formula  symmetry  case  functional  remark  result  observed
YCu6O8Br  Fm-3m  -  DFT (r2SCAN)  -  mean phonon frequency (Y) 193 cm-1; mean phonon frequency (Cu) 228 cm-1; mean phonon frequency (Br) 68 cm-1; mean phonon frequency (O) 450 cm-1  -
Al2In2P2AsSb  P1  -  GW (G₀W₀@HSE06)  -  computed band gap 1.73 eV  -
tantalum manganese phosphide TaMn2P2  I4/mmm  -  PBEsol+DMFT  -  largest lasting moment of a d shell in the paramagnet 0.270 μB; largest instantaneous moment of a d shell 1.815 μB; mass enhancement of the quasiparticles 1.257  -
sodium titanium oxide Na2TiO3  C2/c  -  DFT (r2SCAN)  -  vibrational free energy (50 K) 64 meV/atom; vibrational free energy (100 K) 63 meV/atom; vibrational free energy (200 K) 54 meV/atom; vibrational free energy (298 K) 38 meV/atom; vibrational free energy (600 K) -48 meV/atom; vibrational free energy (1000 K) -218 meV/atom  -
trigonal La2O3 (0001) on a ML WSe2 substrate  -  -  r2SCAN+rVV10  an idealized interface; this method failed its lab check  inverse interface capacitance with frozen ions 7.6 m²/F; added equivalent oxide thickness with frozen ions 2.6 Å  -
Ba2InO3Cl  P4/nmm  holes  HSE06 + SOC  -  Seebeck coefficient at 900 K (doping 1e+18 per cm³) 644 μV/K; Seebeck coefficient at 900 K (doping 1e+19 per cm³) 445 μV/K; Seebeck coefficient at 900 K (doping 1e+20 per cm³) 248 μV/K; Seebeck coefficient at 900 K (doping 1e+21 per cm³) 78 μV/K  -
intermetallic FrPtTl  C2/m  -  DFT (r2SCAN)  -  plasma frequency 2.39 eV; rms Fermi velocity 4.02 ×10⁵ m/s; resistivity times mean free path 37.2 ×10⁻¹⁶ Ω m²; lowest plasma frequency 1.95 eV; highest plasma frequency 2.84 eV; resistivity times mean free path along best axis 27.2 ×10⁻¹⁶ Ω m²  -
Hf5VC2N4  P3m1  neutral N-on-C antisite (next to 3 Hf and 3 V), 48-atom cell, from the pure elements  PET-OMat-S (machine-learned potential)  -  formation energy -1.53 eV  -
strontium palladium phosphide Sr3PdP4  Immm  -  DFT (r2SCAN)  -  electrons per atom (filled shells, Pd 4d) 9.2; band centre from the Fermi level (filled shells, Pd 4d) -3.63 eV; electrons per atom (filled shells, P 3p) 4.2; band centre from the Fermi level (filled shells, P 3p) -3.11 eV  -
magnetite (iron(II,III) oxide)  Fd-3m  (100) facet, outermost layer half a plane of Fe, subsurface Fe2O4  DFT (r2SCAN)  -  work function 4.17 eV  Fe3O4 (magnetite, Fd-3m): work function 5.2 eV (approximate value)
BaZn(BO3)F  P-6  N_O  r2SCAN with HSE06 band edges  -  zero phonon line (hole capture at charge -1) 2.77 eV; relaxation energy (hole capture at charge -1) 1.17 eV; mean phonon energy (hole capture at charge -1) 67 meV; lower bound on the Huang Rhys factor (hole capture at charge -1) 17.4; classical barrier to nonradiative capture (hole capture at charge -1) 0.55 eV; emission peak if radiative (hole capture at charge -1) 1.60 eV  -
zirconium tantalum nitride ZrTaN  P4/nmm  -  DFT (PBEsol)  -  density 11.18 g/cm³; energy above competing phases 32 meV/atom; states at Fermi level 0.50 per eV per atom  -
intermetallic Ti4In5Al  P4/m  -  DFT (r2SCAN)  -  volume 19.2 Å³/atom  -
platinum disulfide  R-3m  -  r2SCAN + SOC  The undoped crystal's own electrons and holes change the coefficient by 10 μV/K or more up to 10¹⁹ per cm³ at 900 K, and the second set's often at heavier doping and lower temperature too. Those values, of which some even have their sign reversed, hang on the gap, and on giving electrons and holes the same relaxation time. r2SCAN usually makes a gap too narrow. HSE06 gives these bands a gap of 1.55 eV  undoped conductivity over relaxation time (a, 600 K) 0.0019 ×10¹⁸ per Ω m s; undoped conductivity over relaxation time (a, 900 K) 0.084 ×10¹⁸ per Ω m s; undoped conductivity over relaxation time (c, 600 K) 0.0014 ×10¹⁸ per Ω m s; undoped conductivity over relaxation time (c, 900 K) 0.057 ×10¹⁸ per Ω m s  -
HgGa2GeAs4  I-42m  -  Slack's formula on r2SCAN+rVV10's elastic constants  -  lattice thermal conductivity at 300 K by Slack's formula 6.46 W/(m K)  -
intermetallic La2Pt7Ga12  P-6  -  DFT (r2SCAN)  -  mean Bader basin volume (La) 21.2 Å³; mean Bader basin volume (Pt) 22.9 Å³; mean Bader basin volume (Ga) 13.6 Å³  -